Co2HfSi2 [I4/mmm] by HSE12s -> unit cell volume 128.7 Å³, number of atoms in the cell 10